Calculated properties

crystal  symmetry  theory  result
La4SbAs2P  P2/m  r2SCAN+rVV10  ρλ product along the least favorable axis 625 ×10⁻¹⁶ Ω m²
Mg2Ag5Au  Pbam  r2SCAN meta-GGA  ρλ product along the least favorable axis 10.8 ×10⁻¹⁶ Ω m²
MnPt5  P-62m  r2SCAN meta-GGA  ρλ product along the least favorable axis 10.4 ×10⁻¹⁶ Ω m²
Sc2CuZn16  R3m  r2SCAN meta-GGA  ρλ product along the least favorable axis 20.6 ×10⁻¹⁶ Ω m²
VPd4Au  Pmmm  r2SCAN meta-GGA  ρλ product along the least favorable axis 20.1 ×10⁻¹⁶ Ω m²
LaPt3Ge  P4mm  r2SCAN meta-GGA  ρλ product along the least favorable axis 15.9 ×10⁻¹⁶ Ω m²
NiPt2  Cmcm  r2SCAN meta-GGA  ρλ product along the least favorable axis 11.3 ×10⁻¹⁶ Ω m²; charge-current spin polarization P_j -1 %
La4ScS7  Cm  r2SCAN+rVV10  ρλ product along the least favorable axis 361 ×10⁻¹⁶ Ω m²
Ti3WIr2  Cmmm  r2SCAN meta-GGA  ρλ product along the least favorable axis 30.3 ×10⁻¹⁶ Ω m²
YPd2Cu2Ag  Imm2  r2SCAN meta-GGA  ρλ product along the least favorable axis 23.3 ×10⁻¹⁶ Ω m²
Sr2Rh3PdGe4  P-4m2  r2SCAN meta-GGA  ρλ product along the least favorable axis 37.9 ×10⁻¹⁶ Ω m²
Sc6CuSn2  P-62m  r2SCAN meta-GGA  ρλ product along the least favorable axis 70.4 ×10⁻¹⁶ Ω m²; charge-current spin polarization P_j 21 %